TiNi₂Ge in P6₃/mmc, in the ZrNi₂Ge lattice by r²SCAN -> density of electronic states g(E) within roughly 0.2 eV on either side of the Fermi level 0.839 states/eV per atom
NbHf₃C₄ in Pmmm by vdW-DF2 -> density of electronic states g(E) within roughly 0.2 eV on either side of the Fermi level 0.234 states/eV per atom
Co₂PdSi₂ in P3m1 by PBEsol -> density of electronic states g(E) within roughly 0.2 eV on either side of the Fermi level 0.756 states/eV per atom, near-EF spin polarization -42.13 %, maximum local spin moment 1.810 μB
LaRuAs₂ in R-3m by PBEsol -> density of electronic states g(E) within roughly 0.2 eV on either side of the Fermi level 0.567 states/eV per atom, average Fermi velocity 4.186 10⁵ m/s, GH 58.23 GPa, Young's modulus E in the Hill approximation 150.4 GPa, C11 232.1 GPa, C12 91.07 GPa
Y2SbO2 in I4/mmm by r²SCAN -> density of electronic states g(E) within roughly 0.2 eV on either side of the Fermi level 0.128 states/eV per atom
Ti₃Ag in Pm-3m by PBEsol -> density of electronic states g(E) within roughly 0.2 eV on either side of the Fermi level 1.827 states/eV per atom, average Fermi velocity 1.642 10⁵ m/s
Pd₂CoIn in P4/mmm by WC -> density of electronic states g(E) within roughly 0.2 eV on either side of the Fermi level 1.101 states/eV per atom, average Fermi velocity 2.098 10⁵ m/s, near-EF spin polarization -81.06 %, maximum local spin moment 1.792 μB
AlLaZnIn₂ in I-4m2 by r2SCAN+SOC -> density of electronic states g(E) within roughly 0.2 eV on either side of the Fermi level 0.299 states/eV per atom
MgIr3 in Imm2, at 12 GPa by HISS+SOC -> density of electronic states g(E) within roughly 0.2 eV on either side of the Fermi level 0.341 states/eV per atom, average Fermi velocity 6.822 10⁵ m/s
(11-20)-oriented CoPdNi₂ surface in P-6m2, thickness t = 3.8 Å by r²SCAN -> density of electronic states g(E) within roughly 0.2 eV on either side of the Fermi level 0.917 states/eV per atom, near-EF spin polarization -59.67 %, maximum local spin moment 2.143 μB
(101)-oriented Nb₂Ni surface in I4/mcm, thickness t = 11.4 Å by PBEsol -> density of electronic states g(E) within roughly 0.2 eV on either side of the Fermi level 1.151 states/eV per atom
CaPtN in P4₂/mmc, ε_biax = +3% in the (110) plane by HSE06 -> density of electronic states g(E) within roughly 0.2 eV on either side of the Fermi level 0.245 states/eV per atom, energy difference ΔE with respect to the unstrained lattice 9.828 meV/atom, average in-plane stress (tensile positive) 3.072 GPa
VFeCoRh in Pmmm by r²SCAN (remark: doubtful) -> density of electronic states g(E) within roughly 0.2 eV on either side of the Fermi level 0.695 states/eV per atom, average Fermi velocity 3.307 10⁵ m/s, near-EF spin polarization -84.00 %, GH 86.74 GPa, Young's modulus E in the Hill approximation 225.9 GPa, maximum local spin moment 2.880 μB
Ge2Sn5Si in Cmm2, +3% biaxial strain in the (001) plane by HSE06 -> density of electronic states g(E) within roughly 0.2 eV on either side of the Fermi level 0.066 states/eV per atom, energy difference ΔE with respect to the unstrained lattice 14.67 meV/atom, average in-plane stress (tensile positive) 2.261 GPa
TiPdTe₄ in P-3m1, in the PtPdTe₄ lattice by rSCAN (remark: doubtful: the average over energy may be far from the value at the Fermi level itself, and can even change the other way) -> density of electronic states g(E) within roughly 0.2 eV on either side of the Fermi level 0.501 states/eV per atom
CrIr₂Co in Pmmn by PBEsol -> density of electronic states g(E) within roughly 0.2 eV on either side of the Fermi level 0.935 states/eV per atom
Ti₂Bi in I4/mmm, under 8 GPa by LDA -> density of electronic states g(E) within roughly 0.2 eV on either side of the Fermi level 1.215 states/eV per atom
SmIr₃B in Pm-3m by PBEsol -> density of electronic states g(E) within roughly 0.2 eV on either side of the Fermi level 2.025 states/eV per atom, near-EF spin polarization 74.45 %, GH 96.94 GPa, Young's modulus E in the Hill approximation 254.8 GPa, C11 420.5 GPa, C12 132.2 GPa
V₄MoAl in P4/mmm, under 6 GPa by r²SCAN -> density of electronic states g(E) within roughly 0.2 eV on either side of the Fermi level 0.751 states/eV per atom
ZrCd₃ in Pm-3m by HSE03 -> density of electronic states g(E) within roughly 0.2 eV on either side of the Fermi level 0.720 states/eV per atom, average Fermi velocity 4.438 10⁵ m/s
ZrMoN in P4/nmm by r²SCAN -> density of electronic states g(E) within roughly 0.2 eV on either side of the Fermi level 0.392 states/eV per atom
(100)-oriented Au₆Ag₂Zn₃ surface in C2/m, thickness t = 13.9 Å by HSE06 -> density of electronic states g(E) within roughly 0.2 eV on either side of the Fermi level 0.265 states/eV per atom
Pt₆ZnSb in Fm-3m by optB88-vdW -> density of electronic states g(E) within roughly 0.2 eV on either side of the Fermi level 0.640 states/eV per atom
(110)-oriented MoRh₃Zn₂ surface in P4/mmm, thickness t = 4.0 Å by PBEsol -> density of electronic states g(E) within roughly 0.2 eV on either side of the Fermi level 0.985 states/eV per atom
NiIr2 in P-3m1, on the lattice of RuIr2 by PBEsol+SOC -> density of electronic states g(E) within roughly 0.2 eV on either side of the Fermi level 1.422 states/eV per atom, maximum local spin moment 0.359 μB, maximum magnitude of the site-projected orbital moment 0.045 μB
WTiSi₂ in P2₁/m by r2SCAN+SOC -> density of electronic states g(E) within roughly 0.2 eV on either side of the Fermi level 0.466 states/eV per atom
CaZn₂La in Fm-3m by r2SCAN+D4 -> density of electronic states g(E) within roughly 0.2 eV on either side of the Fermi level 0.681 states/eV per atom
Hf2ZrWN4 in P3m1 by r2SCAN+SOC -> density of electronic states g(E) within roughly 0.2 eV on either side of the Fermi level 0.320 states/eV per atom
MgSn₂As₂ in R-3m by r²SCAN -> density of electronic states g(E) within roughly 0.2 eV on either side of the Fermi level 0.238 states/eV per atom, GH 30.21 GPa, Young's modulus E in the Hill approximation 75.65 GPa, C11 102.3 GPa, C12 39.47 GPa, C13 28.26 GPa
alpha-NiS in P63/mmc, -2.25% biaxial strain in the (0001) plane by LDA -> density of electronic states g(E) within roughly 0.2 eV on either side of the Fermi level 0.631 states/eV per atom, energy difference ΔE with respect to the unstrained lattice 10.68 meV/atom, average in-plane stress (tensile positive) -6.191 GPa
CuZn₃Te₄ in P-43m, ε_biax = -2% in the (110) plane by HSE06 (remark: doubtful: the k-mesh, or the interpolation on it, may be too coarse) -> density of electronic states g(E) within roughly 0.2 eV on either side of the Fermi level 0.384 states/eV per atom
Cr₃Al₄ in I4/mmm, ε_biax = -2.4% in the (001) plane by SCAN -> density of electronic states g(E) within roughly 0.2 eV on either side of the Fermi level 0.322 states/eV per atom, near-EF spin polarization -12.85 %, maximum local spin moment 2.293 μB, energy difference ΔE with respect to the unstrained lattice 13.24 meV/atom, average in-plane stress (tensile positive) -6.876 GPa